Simulation summary

## NaBiSTe [R3m]
WC results
unit-cell volume (hexagonal axes, Z = 3): 333.7 Å³
volume per atom: 27.80 Å³

## Mg6PAs3 [R-3m]
SevenNet-0 (machine-learned potential) results
conventional cell volume (hexagonal axes): 707.5 Å³
number of formula units Z: 3

## Ga5P3As2 [Imm2]
HSE06 results
unit cell volume: 427.4 Å³
number of atoms in the cell: 20
volume per atom: 21.37 Å³

## Cd7S2Se3Te2 [R3m]
r2SCAN results
unit cell volume (hexagonal axes): 1240 Å³
number of atoms in the cell: 42

## Ca2KCsSb2 [P4mm]
PET-OMat-S (machine-learned potential) results
cell volume: 252.0 Å³
number of formula units Z: 1

## Sc(C2H3O3N2)(OH)F [Cc]
HSE06 results
cell volume: 562.2 Å³
number of formula units Z: 4

## RhCo3Ni2Cu6 [I4/mmm]
PBEsol results
unit-cell volume (Z = 2): 268.8 Å³

## BiBa2Sb2 [Immm]
r²SCAN+rVV10 results
unit-cell volume (Z = 2): 365.7 Å³

## Se2PtS6 [C2/m]
PET-MAD-S 1.6+D3(BJ) (machine-learned potential) results
unit cell volume: 368.4 Å³
number of formula units Z: 2
volume per atom: 20.47 Å³

## VZn2O4 [Imma]
r2SCAN results
cell volume: 295.1 Å³
number of formula units Z: 4
volume per atom: 10.54 Å³

## Sn2P2Se6 [P2_1/c]
r²SCAN+D4 results
cell volume: 528.2 Å³
number of atoms in the cell: 20

## Zn2HgMgSe2S2 [Cm]
HSE06 results
unit-cell volume (16 atoms): 379.1 Å³
volume per atom: 23.69 Å³

## Na2VSi2O7 [C2/c]
r²SCAN+U results
conventional cell volume (48 atoms): 528.5 Å³
volume per atom: 11.01 Å³

## Zn2Hg2CdS5 [R3m]
PBEsol results
cell volume V (hexagonal axes): 679.7 Å³
number of formula units Z: 3

## GeSbTe3 [R3m]
optB86b-vdW results
volume of the conventional unit cell (hexagonal axes): 448.8 Å³
number of formula units Z: 3

## VZrN2 [P-6m2]
PBE results
unit cell volume (Z = 1): 41.45 Å³
volume per atom: 10.36 Å³

## VRe5B3 [C222]
r2SCAN results
unit cell volume: 406.4 Å³
number of atoms in the cell: 36

## Al2CoS4 [Fd-3m]
r2SCAN results
unit cell volume: 990.6 Å³
number of atoms in the cell: 56
volume per atom: 17.69 Å³

## Bi2O2Se [I4/mmm]
PET-OMat-S+D3(BJ) (machine-learned potential) results
unit cell volume: 183.5 Å³
number of atoms in the cell: 10
volume per atom: 18.35 Å³

## Sn2Zn2C3 [R3m]
optB88-vdW results
cell volume (hexagonal axes): 319.6 Å³
number of atoms in the cell: 21

## HfTeH2 [R3m]
PET-MAD-S 1.6 (machine-learned potential) results
volume of the unit cell (hexagonal axes): 169.2 Å³
number of atoms in the cell: 12

## MgAs4O8 [P-1]
r²SCAN+D3(BJ) results
conventional cell volume: 176.2 Å³
number of atoms in the cell: 13
volume per atom: 13.56 Å³

## Ag2ClBr [Imma]
PET-MAD-S 1.6 (machine-learned potential) results
cell volume: 731.6 Å³
number of atoms in the cell: 32

## Sn2HgPbSe4 [C2/m]
HISS+SOC results
unit-cell volume (16 atoms): 428.2 Å³
volume per atom: 26.76 Å³